Simulation summary

CuAg2GeTe4 (space group I-4); r²SCAN+rVV10; G-modulus: 12.2 GPa; E-modulus: 34.1 GPa; lateral contraction ratio ν: 0.39; density ρ: 6.21 g/cm3; modulus of hydrostatic compression: 52.7 GPa; universal elastic anisotropy (AU): 1.1
intermetallic PdCu2Zn5 (space group I4/mmm); r2SCAN; G-modulus: 35.0 GPa; E-modulus: 96.5 GPa; lateral contraction ratio ν: 0.38; density ρ: 8.84 g/cm3; modulus of hydrostatic compression: 133 GPa; universal elastic anisotropy (AU): 12
intermetallic Y2Ir2Ga (space group Immm); r2SCAN; G-modulus: 43.0 GPa; E-modulus: 116 GPa; lateral contraction ratio ν: 0.35; density ρ: 10.4 g/cm3; modulus of hydrostatic compression: 132 GPa; universal elastic anisotropy (AU): 1.3
ThOTe (space group P4/nmm); r2SCAN; G-modulus: 29.0 GPa; E-modulus: 68.2 GPa; lateral contraction ratio ν: 0.18; density ρ: 8.52 g/cm3; modulus of hydrostatic compression: 16.2 GPa; universal elastic anisotropy (AU): 7.1; vs lab value: density 9.72 g/cm³ (PbFCl type, X-ray density, X-ray diffraction)
SnBS3 (space group P21/c); r²SCAN+rVV10; G-modulus: 13.5 GPa; E-modulus: 33.9 GPa; lateral contraction ratio ν: 0.25; density ρ: 3.58 g/cm3; modulus of hydrostatic compression: 20.9 GPa; universal elastic anisotropy (AU): 3.4
Dy2Mn12P7 (dysprosium manganese phosphide) (space group P-6); r2SCAN; G-modulus: 78.0 GPa; E-modulus: 181 GPa; lateral contraction ratio ν: 0.16; density ρ: 6.75 g/cm3; modulus of hydrostatic compression: 88.8 GPa; universal elastic anisotropy (AU): 0.06
AlGa2AsTe3 (space group Cm); r²SCAN+rVV10; G-modulus: 27.0 GPa; E-modulus: 67.1 GPa; lateral contraction ratio ν: 0.24; density ρ: 5.21 g/cm3; modulus of hydrostatic compression: 43.4 GPa; universal elastic anisotropy (AU): 0.75
ZnScInTe3 (space group Cmcm); r²SCAN+rVV10; G-modulus: 14.6 GPa; E-modulus: 37.8 GPa; lateral contraction ratio ν: 0.29; density ρ: 5.86 g/cm3; modulus of hydrostatic compression: 29.2 GPa; universal elastic anisotropy (AU): 5.6